Simulation summary

| crystal | space group | functional | remark | magnetic moment [μB/formula unit] |
|---|---|---|---|---|
| ZrTiN | Cmmm | r2SCAN meta-GGA | - | 0.00 |
| Co6Pd2Sn3Sb | Pmm2 | DFT (PBEsol) | another spin order may be lower | 4.80 |
| HfRu<sub>2</sub>CaO<sub>6</sub> | #155 | DFT (PBE) | another spin order may be lower | 1.99 |
| FeMgF<sub>6</sub> | #148 | r2SCAN meta-GGA | another spin order may be lower | 4.0 |